DFT results

Be12GeSi8B3C9N3 (space group P6_3cm, hexagonal) | r2SCAN | unit-cell volume: 631.4 Å³ | number of atoms in the cell: 72
AgZnGaSe3 (space group C222_1, orthorhombic) | r2SCAN | unit-cell volume (Z = 4): 578.6 Å³